Calculated properties

[r²SCAN] Nd₂Hf₂O₅S₂ (I4/mmm, tetragonal): principal component of the electric field gradient at the hafnium site = 12.7 ×10²¹ V/m², η of the EFG at Hf = 0.00, magnitude of CQ(Hf) = 1031 MHz, highest-frequency Hf NQR line = 221 MHz, principal component of the electric field gradient at the sulfur site = -0.114 ×10²¹ V/m², η of the EFG at S = 0.00
[GGA-PBEsol] La₂CuNiRu₂Ge₄ (C222, orthorhombic): cell volume per atom = 18 Å³/atom
[r2SCAN+rVV10] copper hafnium bromide (Cu₂HfBr₆) (R3̄, rhombohedral): formation energy relative to the convex hull = 33 meV/atom, cohesive energy = 3.65 eV/atom, ρ = 5.51 g/cc, formation energy with SOC = -0.992 eV/atom
[r²SCAN] ordered Sr₀.₅Ca₀.₅In₀.₅Al₀.₅ (F4̄3m, cubic): distance between the nearest calcium and aluminum atoms = 3.37 Å, distance between the nearest calcium and indium atoms = 3.37 Å, distance between the nearest strontium and indium atoms = 3.37 Å
[r²SCAN] intermetallic Ba₂MgZn₂ (C2/c, monoclinic): elastic stiffness constant C11 = 31.5 GPa, elastic stiffness constant C12 = 16.6 GPa, elastic stiffness constant C13 = 16.2 GPa, elastic stiffness constant C22 = 36.8 GPa, elastic stiffness constant C23 = 19.0 GPa, elastic stiffness constant C33 = 35.7 GPa
[r2SCAN+D3] orthorhombic cesium lead bromide (remark: of the electrons alone, at long wavelengths): index of refraction = 2.01, Δn = 0.0496
[r2SCAN with HSE06 band edges] barium yttrium tantalate (Fm3̄m, cubic), titanium substitutional on tantalum (Ti_Ta) (remark: The perfect crystal gains by a distortion that a defect or a carrier set off in another calculation, so it is probably unstable at 0 K, and these numbers are for the undistorted form): number of unpaired electrons in the +1 charge state = 0.00, number of unpaired electrons in the 0 charge state = 1, number of unpaired electrons in the -1 charge state = 0.00, number of unpaired electrons in the -2 charge state = 1
[r²SCAN] Cs₂Th(NO₃)₆ (P2₁/c, monoclinic): avg. Bader vol. (Cs) = 36.5 Å3, avg. Bader vol. (Th) = 16.3 Å3, avg. Bader vol. (N) = 5.8 Å3, avg. Bader vol. (O) = 15.4 Å3
[GGA-PBEsol] GaSc3N3As (P3m1): enthalpy of formation = -1.1 eV/atom
[PBEsol+DMFT] L11 PtCo (R3̄m, rhombohedral): largest local d moment surviving at long times in the paramagnet = 1.663 μB, largest instantaneous d-shell magnetic moment = 1.908 μB
[HSE] gallium rhodium selenide (GaRhSe₃) (P2₁/m, monoclinic): calculated min. direct gap = 1.60 eV, calculated fundamental gap including spin–orbit effects = 1.40 eV
[r2SCAN+SOC] intermetallic PdCuSn₄ (Fmmm, orthorhombic), neutral palladium on the copper site (Pd_Cu), 24-atom simulation cell: density of electronic states g(E) within roughly 0.4 eV on either side of the Fermi level = 0.395 states/eV per atom
[HSE] strontium samarium copper sulfide (SrSmCuS₃) (Pnma, orthorhombic), (1 0 0)-oriented surface, terminated by S over Sm and S, from the bulk band edges (remark: 4f levels left out): conduction band minimum below the vacuum level = 3.7 eV
[r²SCAN] intermetallic CaRhAl₄ (Pmma, orthorhombic): principal component of the electric field gradient at the calcium site = -2.21 ×10²¹ V/m², η of the EFG at Ca = 0.87, magnitude of CQ(Ca) = 2.18 MHz, highest-frequency Ca NQR line = 0.428 MHz, principal component of the electric field gradient at the rhodium site = 1.28 ×10²¹ V/m², η of the EFG at Rh = 0.56
[HSE06 with spin–orbit coupling] monoclinic germanium phosphide: thermoelectric power of the undoped crystal at 600 K with density-of-states scattering = 281 μV K⁻¹, thermoelectric power of the undoped crystal at 900 K with density-of-states scattering = 330 μV K⁻¹
[r2SCAN+rVV10] ZnSe₂(100) [Pa3̄]/CdZnTe₂(001) [P4̄m2] [zincblende (100)] stack: work per unit area to separate the interface into two free surfaces = 0.50 J/m2, shortest film–substrate distance = 2.57 Å, interface dipole = -0.10 eV
[r2SCAN+rVV10] C₈H₁₈N₄O₆ (P2₁/c, monoclinic): electron density-of-states effective mass = 6.7 m₀, effective DOS Nc (T = 300 K) = 4.4e+20 cm^-3, energy distance from the lowest conduction band to the next = 0.00 eV, hole effective mass = 18 m₀, mh* (DOS) = 16 m₀, NV (300 K) = 1.6e+21 cm^-3
[r²SCAN] intermetallic YSc₂Pt₂In₃ (Amm2, orthorhombic): density of states at the Fermi level = 0.56 per eV per atom
[r²SCAN] YGa2Sn (P4/mmm): principal component of the electric field gradient at the tin site = 16.1 ×10²¹ V/m², η of the EFG at Sn = 0.00
[r²SCAN] TlBe2F5 (C2/c) (remark: has imaginary modes): electronic contribution to the dielectric constant = 2.24, index of refraction = 1.50, Δn = 0.030, R (below Eg) = 0.040, electronic polarizability = 8.00 Å³ per formula unit, highest polar LO phonon frequency = 1015 1/cm
[GGA-PBEsol] FrKGaAgCl₆ (F4̄3m, cubic): median photon energy of the optical transitions = 7.857 eV, Poisson's ratio νH in the Hill approximation = 0.342, polycrystalline longitudinal sound velocity = 3.481 km s⁻¹, transverse wave speed cT in a polycrystalline solid = 1.704 km s⁻¹, θD from elastic constants = 193.0 K
[r2SCAN+U] lithium nickel tungsten oxide (Li₄NiWO₆) (C2, monoclinic): electron density-of-states effective mass = 3.0 m₀, effective DOS Nc (T = 300 K) = 1.3e+20 cm^-3, CB1–CB2 separation within the CBM spin channel = 0.18 eV, spin splitting between the conduction band edges = 0.05 eV, hole effective mass = 2.9 m₀, mh* (DOS) = 2.5 m₀
[r2SCAN+rVV10] Ag₃AuSb₄Te₄ (Pc, monoclinic): shear elastic modulus = 20 GPa, elastic modulus = 51 GPa
[PET-MAD-S 1.6 (machine-learned potential)] intermetallic Rh₃Pt₇ (C2/m, monoclinic): lowest Γ-point phonon frequency excluding acoustic modes (imaginary reported as negative) = 67.20 1/cm